a-Se-Ge-Sb (27 at.% Ge and 19 at.% Sb, balance Se) by r2SCAN+rVV10 (remark: a learned potential made the glass) => gravimetric density 4.899 g/cm³, E 21.863 GPa, mean coordination number (MCN) 2.760, average bond length 2.530 Å, energy of formation from the elements -0.146 eV atom⁻¹
NaCl-type ZrB, without spin polarization by r2SCAN => volumetric mass density 5.72 g/cm³, crystal binding energy relative to isolated atoms 6.38 eV atom⁻¹, DOS(E$_{F}$) 0.552 per eV per atom [experiment: ZrB (cubic, Fm-3m): density = 6.7 g/cm³ (theoretical density)]
amorphous Sn57Zn20Ga14Al9 oxide by r2SCAN+rVV10 (remark: a learned potential made the glass) => specific mass 5.98 g/cm³
ZnGa2Bi2 [P4/mbm] by r2SCAN => volumetric mass density 8.41 g/cm³
Ta$_{3}$Te$_{4}$S$_{2}$ [C2/m] by r2SCAN+D4 => volumetric mass density 8.08 g/cm³, decomposition energy (negative if stable) 33 meV atom⁻¹, DOS(E$_{F}$) 0.33 per eV per atom
amorphous Ta77N23 by r2SCAN (remark: a learned potential made the glass; some cells are partly ordered) => specific mass 15.2 g/cm³
Fe-B-P metallic glass (21 at.% B and 8 at.% P, balance Fe) by r2SCAN (remark: a learned potential made the glass) => gravimetric density 7.058 g/cm³, mean coordination number (MCN) 11.935, average bond length 2.457 Å, energy of formation from the elements -0.053 eV atom⁻¹
FeSnPb [Ima2], spins alternating (001) planes by r2SCAN => volumetric mass density 10.06 g/cm³, average nearest-neighbor distance ⟨d$_{NN}$⟩ 2.816 Å
Ga$_{2}$ZnS$_{4}$ [Fd$\bar{3}$m] by r2SCAN => volumetric mass density 4.25 g/cm³, decomposition energy (negative if stable) 118 meV atom⁻¹, crystal binding energy relative to isolated atoms 3.48 eV atom⁻¹ [experiment: Ga2ZnS4 (defect chalcopyrite, I-4): density = 3.8 g/cm³ (structure assignment uncertain)]
Ir$_{2}$Tb$_{2}$Ge [C2/c] by r2SCAN => volumetric mass density 12.81 g/cm³, decomposition energy (negative if stable) 3 meV atom⁻¹, DOS(E$_{F}$) 0.61 per eV per atom
a-ITO (In:Sn = 91:9) by r2SCAN+rVV10 (remark: a learned potential made the glass) => gravimetric density 6.894 g/cm³, E 113.656 GPa, mean cation coordination number 5.662, average bond length 2.152 Å, energy of formation from the elements -1.778 eV atom⁻¹
Sn$_{9}$Ga$_{4}$Ru$_{8}$ [C2/c] by r2SCAN => volumetric mass density 9.68 g/cm³, decomposition energy (negative if stable) 20 meV atom⁻¹, crystal binding energy relative to isolated atoms 4.55 eV atom⁻¹
CuHg2BSe4 [I-42m] by r2SCAN => volumetric mass density 7.25 g/cm³, decomposition energy (negative if stable) 77 meV atom⁻¹, crystal binding energy relative to isolated atoms 2.80 eV atom⁻¹
HfRu4Ge3 [Pmmm] by r2SCAN => volumetric mass density 11.55 g/cm³, average nearest-neighbor distance ⟨d$_{NN}$⟩ 2.623 Å, lattice parameter a 3.117 Å, length of lattice vector b 4.321 Å, unit-cell parameter c 8.547 Å, average nearest-neighbor distance at the 8-coordinate Hf site 2.686 Å
PtIrHfScSb$_{2}$ [R3m] by r2SCAN+rVV10 => volumetric mass density 11.33 g/cm³, decomposition energy (negative if stable) 13 meV atom⁻¹, crystal binding energy relative to isolated atoms 6.18 eV atom⁻¹
Ga$_{2}$ZnMgBaN$_{4}$ [P2/m] by LDA => volumetric mass density 6.15 g/cm³, decomposition energy (negative if stable) 28 meV atom⁻¹
a-Si$_{30.2}$Al$_{11.2}$O$_{21.7}$N$_{36.9}$ by r2SCAN+rVV10 (remark: a learned potential made the glass) => specific mass 2.98 g/cm³
a-Te-Ge-Sb-Si (20 at.% Ge, 20 at.% Sb and 14 at.% Si, balance Te) by r2SCAN+rVV10 (remark: a learned potential made the glass) => specific mass 5.22 g/cm³
Fe$_{2}$B$_{5}$C$_{7}$ [Amm2] by PBEsol => volumetric mass density 3.77 g/cm³, decomposition energy (negative if stable) 235 meV atom⁻¹, DOS(E$_{F}$) 0.25 per eV per atom
W$_{8}$Sc$_{7}$LaSr$_{16}$O$_{48}$ [P$\bar{1}$] by r2SCAN+U => volumetric mass density 6.43 g/cm³, decomposition energy (negative if stable) 17 meV atom⁻¹
a-Se-Ge-As (25 at.% Ge and 14 at.% As, balance Se) by r2SCAN+rVV10 (remark: a learned potential made the glass) => specific mass 4.27 g/cm³
CuAg$_{2}$AsS$_{4}$ [I$\bar{4}$2m] by HSE06 => volumetric mass density 4.685 g/cm³, average nearest-neighbor distance ⟨d$_{NN}$⟩ 2.308 Å, lattice parameter a 5.379 Å, unit-cell parameter c 11.82 Å, average nearest-neighbor distance at the 4-coordinate Ag site 2.549 Å
NbLa$_{2}$Ba$_{2}$As$_{5}$ [I4/mmm] by r2SCAN => volumetric mass density 5.70 g/cm³, decomposition energy (negative if stable) 330 meV atom⁻¹, crystal binding energy relative to isolated atoms 4.36 eV atom⁻¹, DOS(E$_{F}$) 0.32 per eV per atom
HgZn$_{2}$S$_{3}$ [Cmc2$_{1}$] by HSE06 => volumetric mass density 5.441 g/cm³, average nearest-neighbor distance ⟨d$_{NN}$⟩ 2.384 Å, lattice parameter a 11.83 Å, length of lattice vector b 6.836 Å, unit-cell parameter c 6.453 Å, average distance from Zn to its 4 nearest neighbors 2.353 Å
FeCo$_{5}$Ti$_{6}$ [Immm] by r2SCAN => volumetric mass density 6.627 g/cm³, average nearest-neighbor distance ⟨d$_{NN}$⟩ 2.578 Å, lattice parameter a 4.223 Å, length of lattice vector b 5.975 Å, unit-cell parameter c 12.67 Å, average nearest-neighbor distance at the 8-coordinate Fe site 2.575 Å
Zr$_{4}$C$_{3}$ [C2/c] by r2SCAN => volumetric mass density 6.33 g/cm³, decomposition energy (negative if stable) -6 meV atom⁻¹, crystal binding energy relative to isolated atoms 7.45 eV atom⁻¹, DOS(E$_{F}$) 0.27 per eV per atom
Co2Pd [Fd-3m] by r2SCAN => volumetric mass density 10 g/cm³
amorphous silicon boron zirconium oxide (Si$_{0.7}$B$_{0.25}$Zr$_{0.05}$O$_{1.875}$) by r2SCAN+rVV10 (remark: a learned potential made the glass) => specific mass 2.27 g/cm³
a-Si-Al-O (cation ratio Si:Al = 81:19) by a learned potential => specific mass 2.246 g/cm³, atomic number density 67.321 atoms/nm³, mean cation coordination number 4.014
a-Se-Ge-Sb-S (30 at.% Ge, 13 at.% Sb and 12.5 at.% S, balance Se) by a learned potential => specific mass 4.420 g/cm³, atomic number density 34.678 atoms/nm³, average CN 2.799
a-S-Ge-Se-Sb (22 at.% Ge, 21 at.% Se and 13 at.% Sb, balance S) by r2SCAN+rVV10 (remark: a learned potential made the glass) => gravimetric density 3.569 g/cm³, E 16.922 GPa, mean coordination number (MCN) 2.570, average bond length 2.353 Å, energy of formation from the elements -0.241 eV atom⁻¹
amorphous aluminum silicon oxide (Al$_{0.6}$Si$_{0.4}$O$_{1.7}$) by r2SCAN+rVV10 (remark: a learned potential made the glass) => specific mass 2.76 g/cm³